Simulation summary

With HSE06+SOC, we obtain for valence-band holes in perovskite LaWN$_3$ a maximum S²σ/τ at 300 K of 17 ×10¹⁰ W/(m K² s), a maximum S²σ/τ at 600 K of 48 ×10¹⁰ W/(m K² s) and a maximum S²σ/τ at 900 K of 73 ×10¹⁰ W/(m K² s). Calculations on valence-band holes in NaBrO3 [P2_13] with r2SCAN+SOC (remark: The holes are so heavy that they may hop rather than move in bands, which the calculation assumes) yield a maximum S²σ/τ at 300 K of 15 ×10¹⁰ W/(m K² s), a maximum S²σ/τ at 600 K of 12 ×10¹⁰ W/(m K² s) and a maximum S²σ/τ at 900 K of 9.6 ×10¹⁰ W/(m K² s). With HSE06+SOC, we obtain for valence-band holes in Be$_2$GeSiP$_4$ [I-4] a max. power factor/τ (Seebeck magnitude ≥ 100 μV/K, T = 300 K) of 15 ×10¹⁰ W/(m K² s). With r2SCAN+SOC, we obtain for electrons in the conduction band of C$_4$H$_6$O$_6$Zn [P2$_1$/c] a maximum S²σ/τ at 300 K of 14 ×10¹⁰ W/(m K² s), a maximum S²σ/τ at 600 K of 18 ×10¹⁰ W/(m K² s) and a maximum S²σ/τ at 900 K of 19 ×10¹⁰ W/(m K² s). With r2SCAN+SOC, we obtain for valence-band holes in thortveitite-type Cd$_2$V$_2$O$_7$ a maximum S²σ/τ at 300 K of 14 ×10¹⁰ W/(m K² s), a maximum S²σ/τ at 600 K of 29 ×10¹⁰ W/(m K² s) and a maximum S²σ/τ at 900 K of 33 ×10¹⁰ W/(m K² s). With HSE06+SOC, we obtain for holes in Y2GeO5 [C2/c] a maximum S²σ/τ at 300 K of 11 ×10¹⁰ W/(m K² s) and a maximum S²σ/τ at 600 K of 11 ×10¹⁰ W/(m K² s). Calculations on valence-band holes in CuPt-type InGaP$_2$ with r2SCAN+SOC yield a max. power factor/τ (Seebeck magnitude ≥ 100 μV/K, T = 300 K) of 9.1 ×10¹⁰ W/(m K² s) and a max. power factor/τ (Seebeck magnitude ≥ 100 μV/K, T = 600 K) of 32 ×10¹⁰ W/(m K² s). Calculations on valence-band holes in fluorite-type SrCl$_2$ [Fm-3m] with r2SCAN+SOC yield a maximum S²σ/τ at 300 K of 29 ×10¹⁰ W/(m K² s), a maximum S²σ/τ at 600 K of 67 ×10¹⁰ W/(m K² s) and a maximum S²σ/τ at 900 K of 100 ×10¹⁰ W/(m K² s). With r2SCAN+SOC, we obtain for electrons in the conduction band of RhSbS$_4$ [C2/m] (remark: The undoped crystal's own electrons and holes change the coefficient by 10 μV/K or more up to 10¹⁸ per cm³ at 900 K, and the second set's often at heavier doping and lower temperature too. Those values hang on the gap, and on giving electrons and holes the same relaxation time. r2SCAN usually makes a gap too narrow. HSE06 gives these bands a gap of 1.69 eV) a maximum S²σ/τ at 300 K of 11 ×10¹⁰ W/(m K² s), a maximum S²σ/τ at 600 K of 22 ×10¹⁰ W/(m K² s) and a maximum S²σ/τ at 900 K of 31 ×10¹⁰ W/(m K² s). Calculations on electrons in the conduction band of C$_2$H$_3$KS$_3$ [P2$_1$/c] with HSE06+SOC yield a maximum S²σ/τ at 300 K of 11 ×10¹⁰ W/(m K² s), a maximum S²σ/τ at 600 K of 14 ×10¹⁰ W/(m K² s) and a maximum S²σ/τ at 900 K of 15 ×10¹⁰ W/(m K² s). Calculations on electrons in the conduction band of Pt$_5$GaP [P4/mmm] with r2SCAN+SOC (remark: The undoped crystal's own electrons and holes change the coefficient by 10 μV/K or more up to 10²¹ per cm³ at 300 K, up to 10²¹ at 600 K and up to 10²¹ at 900 K, and the second set's often at heavier doping and lower temperature too. Those values hang on the overlap, and on giving electrons and holes the same relaxation time. r2SCAN can close a real gap. HSE06 gives these bands no gap) yield a maximum S²σ/τ at 300 K of 0.52 ×10¹⁰ W/(m K² s), a maximum S²σ/τ at 600 K of 1.8 ×10¹⁰ W/(m K² s) and a maximum S²σ/τ at 900 K of 3.9 ×10¹⁰ W/(m K² s). With r2SCAN+SOC, we obtain for electrons in Pb2O(CO3) [P212121] a maximum S²σ/τ at 300 K of 14 ×10¹⁰ W/(m K² s), a maximum S²σ/τ at 600 K of 26 ×10¹⁰ W/(m K² s) and a maximum S²σ/τ at 900 K of 31 ×10¹⁰ W/(m K² s). Calculations on valence-band holes in CsBrF$_6$ [R-3] with r2SCAN+SOC (remark: The holes are so heavy that they may hop rather than move in bands, which the calculation assumes) yield a maximum S²σ/τ at 300 K of 8.3 ×10¹⁰ W/(m K² s), a maximum S²σ/τ at 600 K of 6.3 ×10¹⁰ W/(m K² s) and a maximum S²σ/τ at 900 K of 4.8 ×10¹⁰ W/(m K² s). With HSE06+SOC, we obtain for valence-band holes in AuGa$_5$Te$_8$ [C2] a maximum S²σ/τ at 300 K of 6.5 ×10¹⁰ W/(m K² s), a maximum S²σ/τ at 600 K of 18 ×10¹⁰ W/(m K² s) and a maximum S²σ/τ at 900 K of 28 ×10¹⁰ W/(m K² s). Calculations on valence-band holes in thenardite-type Ag$_2$SO$_4$ with HSE06+SOC yield a maximum S²σ/τ at 300 K of 19 ×10¹⁰ W/(m K² s), a maximum S²σ/τ at 600 K of 34 ×10¹⁰ W/(m K² s) and a maximum S²σ/τ at 900 K of 39 ×10¹⁰ W/(m K² s). With r2SCAN+SOC, we obtain for valence-band holes in NbFeP [Pnma] (remark: The undoped crystal's own electrons and holes change the coefficient by 10 μV/K or more up to 10²¹ per cm³ at 300 K, up to 10²¹ at 600 K and up to 10²¹ at 900 K, and the second set's often at heavier doping and lower temperature too. Those values, of which some even have their sign reversed, hang on the overlap, and on giving electrons and holes the same relaxation time. r2SCAN can close a real gap) a maximum S²σ/τ at 900 K of 0.19 ×10¹⁰ W/(m K² s). With HSE06+SOC, we obtain for valence-band holes in Rb$_6$OBr$_4$ [R-3c] (remark: The holes are so heavy that they may hop rather than move in bands, which the calculation assumes) a maximum S²σ/τ at 300 K of 1.1 ×10¹⁰ W/(m K² s), a maximum S²σ/τ at 600 K of 0.68 ×10¹⁰ W/(m K² s) and a maximum S²σ/τ at 900 K of 0.47 ×10¹⁰ W/(m K² s). With r2SCAN+SOC, we obtain for electrons in the conduction band of SnO [Pca2$_1$] a max. power factor/τ (Seebeck magnitude ≥ 100 μV/K, T = 300 K) of 12 ×10¹⁰ W/(m K² s). Calculations on valence-band holes in Sr$_3$Ta$_2$O$_8$ [C2/c] with r2SCAN+SOC (remark: The holes are so heavy that they may hop rather than move in bands, which the calculation assumes) yield a maximum S²σ/τ at 300 K of 6.5 ×10¹⁰ W/(m K² s). Calculations on holes in YCuZnAs2 [P3m1] with HSE06+SOC yield a max. power factor/τ (Seebeck magnitude ≥ 100 μV/K, T = 300 K) of 3.9 ×10¹⁰ W/(m K² s), a max. power factor/τ (Seebeck magnitude ≥ 100 μV/K, T = 600 K) of 16 ×10¹⁰ W/(m K² s) and a max. power factor/τ (Seebeck magnitude ≥ 100 μV/K, T = 900 K) of 37 ×10¹⁰ W/(m K² s). With r2SCAN+SOC, we obtain for electrons in the conduction band of Ca$_6$Si$_2$NF [Fm-3m] (remark: The undoped crystal's own electrons and holes change the coefficient by 10 μV/K or more up to 10¹⁸ per cm³ at 600 K and up to 10¹⁹ at 900 K, and the second set's often at heavier doping and lower temperature too. Those values, of which some even have their sign reversed, hang on the gap, and on giving electrons and holes the same relaxation time. r2SCAN usually makes a gap too narrow. HSE06 gives these bands a gap of 0.66 eV) a maximum S²σ/τ at 300 K of 4.7 ×10¹⁰ W/(m K² s), a maximum S²σ/τ at 600 K of 12 ×10¹⁰ W/(m K² s) and a maximum S²σ/τ at 900 K of 22 ×10¹⁰ W/(m K² s). With r2SCAN+SOC, we obtain for valence-band holes in Rb$_3$MgH$_5$ [I4/mcm] a maximum S²σ/τ at 300 K of 4.3 ×10¹⁰ W/(m K² s), a maximum S²σ/τ at 600 K of 10 ×10¹⁰ W/(m K² s) and a maximum S²σ/τ at 900 K of 14 ×10¹⁰ W/(m K² s). With HSE06+SOC, we obtain for valence-band holes in Ag$_2$Al$_2$TeSe$_3$ [C2] a maximum S²σ/τ at 300 K of 14 ×10¹⁰ W/(m K² s), a maximum S²σ/τ at 600 K of 27 ×10¹⁰ W/(m K² s) and a maximum S²σ/τ at 900 K of 33 ×10¹⁰ W/(m K² s). With r2SCAN+SOC, we obtain for electrons in the conduction band of Sr$_4$Al$_6$WO$_{16}$ [I-43m] a maximum S²σ/τ at 300 K of 3.0 ×10¹⁰ W/(m K² s), a maximum S²σ/τ at 600 K of 8.3 ×10¹⁰ W/(m K² s) and a maximum S²σ/τ at 900 K of 13 ×10¹⁰ W/(m K² s). Calculations on electrons in the conduction band of BaSrSn [Pnma] with r2SCAN+SOC (remark: The undoped crystal's own electrons and holes change the coefficient by 10 μV/K or more up to 10¹⁹ per cm³ at 600 K and up to 10²⁰ at 900 K, and the second set's often at heavier doping and lower temperature too. Those values hang on the gap, and on giving electrons and holes the same relaxation time. r2SCAN usually makes a gap too narrow. HSE06 gives these bands a gap of 0.33 eV) yield a maximum S²σ/τ at 300 K of 6.5 ×10¹⁰ W/(m K² s), a maximum S²σ/τ at 600 K of 19 ×10¹⁰ W/(m K² s) and a maximum S²σ/τ at 900 K of 33 ×10¹⁰ W/(m K² s). With HSE06+SOC, we obtain for electrons in the conduction band of NaBaBO$_3$ [C2/m] a maximum S²σ/τ at 300 K of 3.4 ×10¹⁰ W/(m K² s), a maximum S²σ/τ at 600 K of 9.2 ×10¹⁰ W/(m K² s) and a maximum S²σ/τ at 900 K of 16 ×10¹⁰ W/(m K² s). Calculations on holes in CdAlSbS [R3m] with r2SCAN+SOC (remark: The undoped crystal's own electrons and holes change the coefficient by 10 μV/K or more up to 10¹⁸ per cm³ at 600 K and up to 10¹⁹ at 900 K, and the second set's often at heavier doping and lower temperature too. Those values hang on the gap, and on giving electrons and holes the same relaxation time. r2SCAN usually makes a gap too narrow. HSE06 gives these bands a gap of 0.83 eV) yield a max. power factor/τ (Seebeck magnitude ≥ 100 μV/K, T = 600 K) of 10 ×10¹⁰ W/(m K² s) and a max. power factor/τ (Seebeck magnitude ≥ 100 μV/K, T = 900 K) of 19 ×10¹⁰ W/(m K² s). Calculations on electrons in the conduction band of SrAu$_2$P$_4$ [Fddd] with HSE06+SOC yield a maximum S²σ/τ at 300 K of 18 ×10¹⁰ W/(m K² s), a maximum S²σ/τ at 600 K of 38 ×10¹⁰ W/(m K² s) and a maximum S²σ/τ at 900 K of 54 ×10¹⁰ W/(m K² s). Calculations on holes in Cd4OS3 [Pmn21] with HSE06+SOC yield a max. power factor/τ (Seebeck magnitude ≥ 100 μV/K, T = 300 K) of 10 ×10¹⁰ W/(m K² s). Calculations on electrons in Li2TeO4 [P4122] with HSE06+SOC yield a maximum S²σ/τ at 300 K of 3.2 ×10¹⁰ W/(m K² s), a maximum S²σ/τ at 600 K of 8.4 ×10¹⁰ W/(m K² s) and a maximum S²σ/τ at 900 K of 15 ×10¹⁰ W/(m K² s). With r2SCAN+SOC, we obtain for valence-band holes in β-Sr$_2$SiO$_4$ (remark: The holes are so heavy that they may hop rather than move in bands, which the calculation assumes) a maximum S²σ/τ at 300 K of 8.1 ×10¹⁰ W/(m K² s), a maximum S²σ/τ at 600 K of 11 ×10¹⁰ W/(m K² s) and a maximum S²σ/τ at 900 K of 12 ×10¹⁰ W/(m K² s). Calculations on valence-band holes in InF$_2$ [C2/c] with r2SCAN+SOC yield a maximum S²σ/τ at 300 K of 8.4 ×10¹⁰ W/(m K² s), a maximum S²σ/τ at 600 K of 17 ×10¹⁰ W/(m K² s) and a maximum S²σ/τ at 900 K of 25 ×10¹⁰ W/(m K² s).